Computed values

compound & symmetry & method & result \\
\hline
Nb6MoOs & Pmmm & MACE-MPA-0 (machine-learned potential) & volume of the unit cell 138.5 Å³; number of formula units Z 1; volume per atom 17.31 Å³ \\
Ti3Nb2Mo2 & C2/m & DFT-HSE06 & unit cell volume 232.5 Å³; number of atoms in the cell 14 \\
TlGaSe2 & I4/mcm & HSEsol & conventional cell volume (Z = 4) 406.7 Å³ \\
MgHgI4 & P-4m2 & PBE+D3(BJ) & cell volume V 239.7 Å³; number of atoms in the cell 6; volume per atom 39.95 Å³ \\
S & Pm-3m & DFT-PBE & cell volume 17.14 Å³; number of atoms in the cell 1 \\
Zr2InC MAX phase & - & vdW-DF2 & unit cell volume (Z = 2) 157.0 Å³ \\
Ti2Cu4Zn3 & P-3m1 & DFT-r2SCAN & volume of the conventional unit cell 119.2 Å³; number of formula units Z 1 \\
BaY2O2 & I4/mmm & DFT-r2SCAN & volume of the conventional unit cell 291.5 Å³; number of formula units Z 2 \\
V4NiGa & Cmmm & PET-OMAD-S (machine-learned potential) & volume of the conventional unit cell 150.3 Å³; number of atoms in the cell 12; volume per atom 12.53 Å³ \\
Bi3TaO8 & P-1 & DFT-r2SCAN & unit-cell volume 173.2 Å³; number of formula units Z 1; volume per atom 14.43 Å³ \\
Zn2In3Ga4 & P-1 & DFT-r2SCAN & volume of the conventional unit cell (Z = 1) 193.0 Å³ \\
Au2AgGe & P-6m2 & PET-OMat-S (machine-learned potential) & cell volume 82.43 Å³; number of atoms in the cell 4; volume per atom 20.61 Å³ \\